| formula | symmetry | functional | remark | result |
|---|---|---|---|---|
| MgVO3 | Pnma | r²SCAN+U | - | net moment per formula unit 0.00 μB |
| Mn$_3$Si | #223 | r2SCAN | doubtful: the run may have ended in a false, metastable or unconverged electronic or spin state; other calculations of this phase find no net moment | net magnetic moment 5.01 μB per formula unit |
| Pt$_3$CaB | #221 | r²SCAN+rVV10 | - | magnetic moment 0.00 μB per formula unit |
| MgTa2C | P63/mmc | r2SCAN | - | total magnetic moment 0.00 μB/formula unit |
| FeNa$_2$O$_3$ | #36 | PW91 | - | total spin moment 0.00 μB/formula unit |
| VCoKCl$_6$ | #5 | r²SCAN+U+rVV10 | - | magnetic moment per formula unit 1.00 μB |
| Co$_6$VGe$_3$Si$_3$ | #183 | PBE | another spin order may be lower | net moment per formula unit 0.67 μB |
| RhZrMg | #129 | r2SCAN | - | magnetic moment 0.00 μB per formula unit |
| WTeBr$_4$ | #79 | r²SCAN+rVV10 | - | magnetic moment 0.00 μB per formula unit |
| norsethite BaMgC$_2$O$_6$ | #167 | r2SCAN | - | total spin moment 0.00 μB per formula unit |
| Ni$_4$NbAs$_2$ | #136 | r2SCAN | - | net magnetic moment 0.00 μB per formula unit |
| RhOsAs$_2$ | #11 | r2SCAN | - | magnetic moment per formula unit 0.00 μB |
| hexagonal FeInO$_3$ | #194 | PW91 | other calculations of this phase find no net moment | total magnetic moment per formula unit 4.67 μB |
| NbTi$_2$HfO$_8$ | #44 | r2SCAN | another spin order may be lower | magnetic moment 0.99 μB per formula unit |
| MnCuK$_2$Cl$_6$ | #55 | r²SCAN+rVV10 | - | net moment per formula unit 4.0 μB |
| 1T-VS2 | P-3m1 | r²SCAN+D4 | the magnetic order is undecided | magnetic moment 1.00 μB/formula unit |